Ca3Au2In3 (P-62m); r2SCAN meta-GGA; total spin moment per formula unit 0.00 μB
L10 iron platinum; GGA-PBE; net magnetic moment 3.20 μB/formula unit
SrPtB (P-6m2); GGA-PBEsol; total spin moment per formula unit 0.00 μB
Cs2Ni2W3O12 (P213); r2SCAN+U (remark: the magnetic order is undecided); total magnetic moment per formula unit 0.00 μB